HSE06 gives wadeite-type K2HfSi3O9 a net moment of 0.00 μB/formula unit.